Computed values

crystal  symmetry  system  functional  remark  result
wurtzite AlN  P63mc  Ge on Al's site next to Hf on Al's site  r2SCAN  -  complex binding energy (isolated defects minus complex) for Ge_Al[+] + Hf_Al[+] → (Ge_Al–Hf_Al)[2+] -0.56 eV; complex binding energy (isolated defects minus complex) for Ge_Al[-] + Hf_Al[+] → (Ge_Al–Hf_Al)[0] 1.12 eV; complex binding energy (isolated defects minus complex) for Ge_Al[-] + Hf_Al[0] → (Ge_Al–Hf_Al)[-] 1.32 eV; complex binding energy (isolated defects minus complex) for Ge_Al[-] + Hf_Al[-] → (Ge_Al–Hf_Al)[2-] 1.39 eV
diamond cubic elemental silicon  -  pair made of a P substitutional and interstitial O (P_Si–Oᵢ)  HSE06  -  complex binding energy (isolated defects minus complex) for P_Si[+] + Oᵢ[0] → (P_Si–Oᵢ)[+] 0.23 eV
monoclinic zirconium(IV) oxide  #14  pair made of a Ge-on-Zr substitution and a Zr monovacancy (GeZr–VZr)  PBE0  the host may rearrange around Ge_Zr–v_Zr(0); the host may rearrange around v_Zr(0); v_Zr can rearrange into a lower defect  complex binding energy (isolated defects minus complex) for Ge_Zr[0] + V_Zr[0] → (Ge_Zr–V_Zr)[0] 0.75 eV